* AgAl7 [Pmmm]: HSE12s average volume per atom 16.5 Å^3/atom
* B18CScSi4 [C2/m], electrons: r2SCAN + SOC (remark: The undoped crystal's own electrons and holes change the coefficient by 10 μV/K or more up to 10¹⁸ per cm³ at 900 K, and the second set's often at heavier doping and lower temperature too. Those values hang on the gap, and on giving electrons and holes the same relaxation time. r2SCAN usually makes a gap too narrow) maximum PF/τ at 300 K 7.1 ×10¹⁰ W/(m K² s), maximum PF/τ at 600 K 19 ×10¹⁰ W/(m K² s), maximum PF/τ at 900 K 29 ×10¹⁰ W/(m K² s)
* Mg2SSe [R-3m], holes: HSE06 + SOC S (300 K, doping 1e+18 cm⁻³) 470 μV K⁻¹, S (300 K, doping 1e+19 cm⁻³) 277 μV K⁻¹, S (300 K, doping 1e+20 cm⁻³) 123 μV K⁻¹, S (300 K, doping 1e+21 cm⁻³) 46 μV K⁻¹
* ScIrGe [Pnma]: r2SCAN + SOC (remark: The undoped crystal's own electrons and holes change the coefficient by 10 μV/K or more up to 10²¹ per cm³ at 300 K, up to 10²¹ at 600 K and up to 10²¹ at 900 K, and the second set's often at heavier doping and lower temperature too. Those values, of which some even have their sign reversed, hang on the overlap, and on giving electrons and holes the same relaxation time. HSE06 gives these bands no gap) a-axis electrical conductivity per relaxation time σ/τ of the undoped material at 300 K 33 ×10¹⁸ per Ω m s, a-axis electrical conductivity per relaxation time σ/τ of the undoped material at 600 K 35 ×10¹⁸ per Ω m s, a-axis electrical conductivity per relaxation time σ/τ of the undoped material at 900 K 39 ×10¹⁸ per Ω m s, undoped electrical conductivity over relaxation time along the b axis at 300 K 53 ×10¹⁸ per Ω m s, undoped electrical conductivity over relaxation time along the b axis at 600 K 57 ×10¹⁸ per Ω m s, undoped electrical conductivity over relaxation time along the b axis at 900 K 63 ×10¹⁸ per Ω m s
* Ba2Ga2MgP4 [C2/m], Fe at the Mg position (Fe_Mg): r2SCAN with HSE06 band edges unpaired electron count at charge +3 3, unpaired electron count at charge +2 4, unpaired electron count at charge 0 4
* ZrIrCu2 [I4/mmm]: r²SCAN average volume per atom 14.6 Å^3/atom
* CaMg3Zn8 [R3m]: r²SCAN unscreened intraband plasma energy 5.49 eV, smallest principal Drude plasma energy ħω_p 5.40 eV, energy of the lowest plasmon mode 11.80 eV, plasmonic quality factor −ε1/ε2 at 633 nm 0.74, solar absorptance of an opaque sample 22 %, daylight transmission at 10 nm thickness 14 %
* BaGe2In4 [P42/mnm]: r²SCAN electron occupation of the 5p subshell per barium atom 6.0, occupied Ba 5p band centre relative to EF -14.24 eV, electron occupation of the 5s subshell per indium atom 1.3, occupied In 5s band centre relative to EF -4.88 eV, electron occupation of the 5p subshell per indium atom 1.8, occupied In 5p band centre relative to EF -3.88 eV